Computed values

| compound | space group | functional | result |
|---|---|---|---|
| Ta2La5O12 | C2/m | DFT-r2SCAN | constant-volume heat capacity at 50 K 72 J/(mol K); constant-volume heat capacity at 100 K 182 J/(mol K); constant-volume heat capacity at 200 K 325 J/(mol K); constant-volume heat capacity at 298 K 390 J/(mol K); constant-volume heat capacity at 600 K 450 J/(mol K); constant-volume heat capacity at 1000 K 466 J/(mol K) |
| Co5MgLa2B2 | P4/mbm | DFT-r2SCAN | hull distance 222 meV atom⁻¹; energy of cohesion 4.59 eV per atom; density of states at the Fermi energy 0.29 per eV per atom; Sommerfeld constant without mass enhancement 6.9 mJ/(mol K²); D_calc 7.26 g cm⁻³ |